{"compound": "BeMnPd₃", "space_group": "#221", "method": "r2SCAN meta-GGA", "net magnetic moment per formula unit [μB]": 0.00}
{"compound": "CaPtPb", "space_group": "P-62m", "method": "r2SCAN meta-GGA", "net magnetic moment [μB per formula unit]": 0.00}
{"compound": "ZnInGaO₄ (indium gallium zinc oxide)", "space_group": "#11", "method": "HSE06 hybrid DFT", "magnetic moment [μB/formula unit]": 0.00}
{"compound": "Tc₂O₇ (technetium heptoxide)", "space_group": "#61", "method": "r²SCAN+rVV10", "magnetic moment [μB per formula unit]": 0.00}
{"compound": "V2Co4PtGeSi4", "space_group": "I4mm", "method": "DFT (PBEsol)", "remark": "doubtful: the cells may be in different spin or electronic states, so their differences needn't come from the stated change; another spin order may be lower", "magnetic moment [μB per formula unit]": 1.90}
{"compound": "TlF (thallium(I) fluoride)", "space_group": "#63", "method": "r²SCAN+rVV10", "magnetic moment [μB/formula unit]": 0.00}
{"compound": "BeC₂CaO₆", "space_group": "#5", "method": "HSE06 hybrid DFT", "net moment [μB per formula unit]": 0.00}
{"compound": "Mn₃Pb", "space_group": "#99", "method": "DFT (PBEsol)", "total spin moment per formula unit [μB]": 0.00}
{"compound": "PbHg2Sc3Hf3N5", "space_group": "P3m1", "method": "DFT (PBEsol)", "total spin moment [μB/formula unit]": 0.00}
{"compound": "NbNi₂Ta₃", "space_group": "#42", "method": "r2SCAN meta-GGA", "net moment [μB/formula unit]": 0.00}
{"compound": "AlCuS₄Zn₂", "space_group": "#31", "method": "r2SCAN meta-GGA", "net moment per formula unit [μB]": 0.00}
{"compound": "Cr₄F₁₁O", "space_group": "#1", "method": "r²SCAN+U", "net magnetic moment [μB per formula unit]": 11.00}
{"compound": "AsGeLi₉S", "space_group": "#44", "method": "HSE06 hybrid DFT", "magnetic moment [μB/formula unit]": 0.00}
{"compound": "CuI₆ORu₂", "space_group": "#8", "method": "r²SCAN+rVV10", "remark": "the magnetic order is undecided", "magnetic moment [μB per formula unit]": 1.02}
{"compound": "Br₂Cl₄CsKMn", "space_group": "#119", "method": "r2SCAN meta-GGA", "remark": "another spin order may be lower", "magnetic moment [μB per formula unit]": 3.00}
{"compound": "BaO₄Sb₂", "space_group": "#15", "method": "r2SCAN meta-GGA", "total magnetic moment [μB/formula unit]": 0.00}
{"compound": "NiAg3", "space_group": "P4/nmm", "method": "DFT (PBEsol)", "magnetic moment [μB per formula unit]": 0.39}
{"compound": "Ag2HgSiSe4", "space_group": "I-42m", "method": "HSE06+D3", "magnetic moment [μB per formula unit]": 0.00}
{"compound": "CaEuFe₄Si₄", "space_group": "#65", "method": "r2SCAN meta-GGA", "remark": "doubtful: it relaxed to a cell whose proportions differ from the given one's by over 8%; another spin order may be lower", "total spin moment [μB per formula unit]": 15.22}
{"compound": "Hg₂InNaS₄", "space_group": "#82", "method": "r²SCAN+rVV10", "magnetic moment [μB per formula unit]": 0.00}
{"compound": "MgCoF4", "space_group": "I41md", "method": "r²SCAN+U", "magnetic moment per formula unit [μB]": 0.00}
{"compound": "Ba3Mn2O5", "space_group": "C2/m", "method": "r²SCAN+U", "magnetic moment [μB/formula unit]": 0.00}
{"compound": "ZnCr2O4", "space_group": "Fd-3m", "method": "LDA+U", "remark": "not the ground state", "total magnetic moment [μB per formula unit]": 6.00}
{"compound": "SrSO4", "space_group": "I41/amd", "method": "HSE06 hybrid DFT", "magnetic moment [μB per formula unit]": 0.00}